Calculated properties

At the PBEsol level, indium(III) nitride (InN) shows a conventional cell volume of 61.64 Å³ and a number of formula units Z of 2. At the r2SCAN level, Li3GdAs2 in P-3m1 shows a conventional cell volume of 106.5 Å³ and a number of formula units Z of 1. According to r²SCAN+SOC, intermetallic NbAl in C2/m, no. 12 has a volume of the conventional unit cell (4 atoms) of 66.71 Å³ and a volume per atom of 16.68 Å³. At the MACE-MPA-0 (machine-learned potential) level, Si4C2SnGe in Pm shows a conventional cell volume of 134.3 Å³, a number of formula units Z of 1 and a volume per atom of 16.79 Å³.